First-principles data

| Formula | Space group | Case | Functional | Remark | Formation energy ΔE_f with the Fermi level at the center of the bandgap [eV] |
|---|---|---|---|---|---|
| C6H2PO2F5 | P2_1 | F vacancy defect (Vac_F), under growth conditions most conducive to the defect, on the 2a site at (0.21, 0.46, 0.24) | r2SCAN+rVV10 with HSE06 band edges | - | 1.52 |
| Cu2CdSiSe3S | Cm | P-on-Si substitution (P_Si), Δμ at the growth limit of lowest defect ΔH_f | r2SCAN with HSE06 band edges | - | 1.88 |
| C14H14Cl2N4Zn | P2_1 | H vacancy defect (Vac_H), 2a site (0.35, 0.9, 0.86), in equilibrium with the host's decomposition products | r2SCAN+rVV10 with HSE06 band edges | further charges may be stable | 2.70 |
| Ag10Si3S11 | P-1 | F-on-S substitution (F_S), most favourable growth environment for this defect, position 2i, (x, y, z) = (0.28, 0.16, 0.61) | r2SCAN with HSE06 band edges | - | 1.02 |
| 2H-SiC | P63mc | Al on Si's site, in the growth that favours it most | r2SCAN with HSE06 band edges | - | 0.44 |
| Na4PbO4 | P-1 | H interstitial defect (H_i), Δμ at the growth limit of lowest defect ΔH_f | r2SCAN with HSE06 band edges | - | 0.17 |
| GeSb2Te4 | R3m | N-on-Te substitution (N_Te), under growth conditions most conducive to the defect, on the 3a site at (0, 0, 0.11) | r2SCAN+rVV10 with HSE06 band edges | - | 2.27 |
| Sr6SnO8 | Fm-3m | Sr vacancy, in the growth that favours it most | r2SCAN with HSE06 band edges | - | 2.09 |
| MgBeSe2 | I-42d | N-on-Se substitution (N_Se), Δμ at the growth limit of lowest defect ΔH_f | r2SCAN with HSE06 band edges | further charges may be stable | 1.83 |
| BaSr2F6 | I4/mmm | La-on-Sr substitution (La_Sr), Δμ at the growth limit of lowest defect ΔH_f | r2SCAN with HSE06 band edges | further charges may be stable | -2.90 |
| Cd2Sn2AsP3 | C2 | Al-on-Sn substitution (Al_Sn), Δμ at the growth limit of lowest defect ΔH_f | r2SCAN+rVV10 with HSE06 band edges | - | 0.41 |
| Pr5Si2O8(SeO3)3F | P-1 | Pr vacancy, site 2i at 0.35 0.47 0.26, in the growth that favours it most | r2SCAN with HSE06 band edges | further charges may be stable | 1.74 |
| LaAs2 | Cc | Ge on As's site, site 4a at 0.31 0.03 0.68, in the growth that favours it most | r2SCAN with HSE06 band edges | - | 0.93 |
| BaZnO2 | P3121 | Zn vacancy, in the growth that favours it most | r2SCAN with HSE06 band edges | further charges may be stable | 1.53 |
| LiTlHPO3 | C2 | H vacancy defect (Vac_H), in equilibrium with the host's decomposition products | r2SCAN+rVV10 with HSE06 band edges | - | 1.10 |
| HgCdS2 | Pna21 | N on S's site, site 4a at 0.08 0.62 0.63, in the growth that favours it most | r2SCAN+rVV10 with HSE06 band edges | - | 4.03 |
| Sr3AlP3 | Cmce | S on P's site, site 16g at 0.16 0.2 0.62, in the growth that favours it most | r2SCAN+rVV10 with HSE06 band edges | further charges may be stable | 0.36 |
| Y2Te3 | R-3m | Hf on Y's site, in the growth that favours it most | r2SCAN+rVV10 with HSE06 band edges | further charges may be stable | 0.60 |
| AgCuHgSiS4 | I-4 | H interstitial defect (H_i), Δμ at the growth limit of lowest defect ΔH_f | r2SCAN with HSE06 band edges | further charges may be stable | 1.17 |
| NaSi | C2/c | As-on-Si substitution (As_Si), 8f (0.06, 0.2, 0.69), growth conditions giving the lowest defect formation energy | r2SCAN with HSE06 band edges | - | 1.19 |
| CaIn2O4 | Fd-3m | In-on-Ca antisite (In_Ca), Δμ at the growth limit of lowest defect ΔH_f | r2SCAN with HSE06 band edges | further charges may be stable | -1.25 |
| MgCd3Te4 | I-42m | Cd-on-Mg antisite (Cd_Mg), Δμ at the growth limit of lowest defect ΔH_f | r2SCAN+rVV10 with HSE06 band edges | - | 0.00 |
| Ba2BiO4 | P1 | N-on-O substitution (N_O), under growth conditions most conducive to the defect, on the 1a site at (0.66, 0.68, 0.86) | r2SCAN with HSE06 band edges | further charges may be stable | 3.90 |
| MgNH | P6/m | Mg vacancy defect (Vac_Mg), 6j site at (0.07, 0.43, 0), in equilibrium with the host's decomposition products | r2SCAN with HSE06 band edges | - | 3.64 |